Simulation summary

r²SCAN run on dehydrated K-natrolite (K2Al2Si3O10) finished: V/N = 15 Å³ per atom
r²SCAN run on Li1 Pd1 Zn2 (Fm-3m, No. 225) finished: solar-weighted absorptance of a planar surface = 17 %, plasmonic figure of merit −ε′/ε″ at 633 nm = 3.85, reflectivity at 633 nm = 89 %, T_vis (daylight, 10 nm thick film) = 50 %
GW (G0W0 from PBE) run on rock salt SrO (Fm-3m, No. 225) finished: theoretical electronic band gap = 4.9 eV; vs lab value: band gap 5.7 eV
GGA-PBEsol run on delafossite AgInO2 (R-3m, No. 166), pressure: 5 GPa finished: lowest zone-centre optic mode frequency (negative when imaginary) = 81.36 cm-1, average κL at 300 K = 21.28 W m-1 K-1, 300 K lattice thermal conductivity (LTC) transverse to the c axis = 19.83 W m-1 K-1, c-axis phonon thermal conductivity κph at T = 300 K = 24.19 W m-1 K-1, mean κ_lat of the monoisotopic crystal at T = 300 K = 21.39 W m-1 K-1
r²SCAN run on As1 Cd1 Na1 (P4/nmm, No. 129) finished: mass density = 4.94 g/cm^3, energy above the convex hull of competing phases = 24 meV atom⁻¹, cohesion energy = 2.16 eV/atom
r²SCAN run on Ba2 Mn1 O6 Re1 (Fm-3m, No. 225) finished: mass density = 7.47 g/cm^3, energy above the convex hull of competing phases = -27 meV atom⁻¹, cohesion energy = 5.70 eV/atom, density of states at the Fermi energy = 0.31 per eV per atom
r²SCAN run on Au7 K1 Rb2 (P3m1, No. 156) finished: mass density = 9.92 g/cm^3, energy above the convex hull of competing phases = 51 meV atom⁻¹, cohesion energy = 2.90 eV/atom, density of states at the Fermi energy = 0.24 per eV per atom
r²SCAN run on Ag1 Al1 Ge1 (Ama2, No. 40) finished: V/N = 18 Å³ per atom